Calculated properties

| crystal | symmetry | theory | remark | highest-frequency Γ mode without LO–TO splitting [1/cm] |
|---|---|---|---|---|
| RuAg | R-3m | MACE-MPA-0 (machine-learned potential) | without LO-TO splitting | 161 |